Crystal & Symmetry & Case & Method & Result \\
\hline
(010) CTa2 surface & #58 & outermost layer Ta, subsurface C & r²SCAN & tensile surface stress averaged over directions 1.7 N/m \\
LaAgZn & C2/m & - & r²SCAN & unscreened plasma energy of free electrons 3.69 eV; least unscreened plasma energy over polarisations 3.12 eV; lowest plasmon 11.62 eV; plasmonic quality −ε1/ε2 at 633 nm 0.79; sunlight absorbed by an opaque piece 33 %; daylight through a 10 nm film 35 % \\
AsLi2PSr & #107 & - & SCAN & theoretical smallest direct gap 0.936 eV \\
GeO4Rb4 & #14 & - & HSE06 & theoretical band gap 4.21 eV \\
Ba2InPt2 & #71 & - & r²SCAN & reflectance (450 nm) 40 %; reflectance (550 nm) 49 %; reflectance (633 nm) 50 %; reflectance (650 nm) 51 % \\
CrMo3 & #225 & at 5 GPa & HSE06 & bulk modulus 301 GPa \\
(110) Be4O7Te surface & #216 & - & r²SCAN & surface energy 1.28 J/m² \\
Ca2ZnSnO5 & Cmc21 & - & HSE06 & theoretical band gap 3.72 eV \\
C14H14O2S & #7 & - & r2SCAN+rVV10 shifted to the HSE06 gap & refractive index at 589 nm (at 11° from a) 1.66; refractive index at 589 nm (along b) 1.85; refractive index at 589 nm (at 16° from c) 1.97 \\
P4TiW3 & #6 & - & r²SCAN & states at the Fermi level 0.51 per eV per atom \\
AlAuY & #187 & - & r²SCAN & colour CIELAB (L*) 77; colour CIELAB (a*) -3; colour CIELAB (b*) 18; colour CIELAB (C*) 19 \\
ordered Sr0.5Ca2.5Cd2 & #123 & - & r²SCAN & interband ε2 (3 eV) 4.8; interband ε2 (5 eV) 2.3 \\
ordered GaBr0.5Cl0.5 & #38 & - & rVV10 & density 3.774 g/cm³; mean distance to the nearest neighbour 2.519 Å; mean distance from Cl to its 2 nearest neighbours 2.479 Å; mean distance from Br to its 2 nearest neighbours 2.599 Å \\
CoMgY2 & #123 & - & r2SCAN + SOC & orbital moments (spins along c, Co) 0.055 μB; orbital moments (spins along a, Co) 0.057 μB \\
NiAu2Zn2 & C2/m & - & r²SCAN & reflectance (450 nm) 59 %; reflectance (550 nm) 60 %; reflectance (633 nm) 62 %; reflectance (650 nm) 62 % \\
(110) LiSb3Zr2 surface & #115 & - & r2SCAN+rVV10 & surface energy 0.89 J/m² \\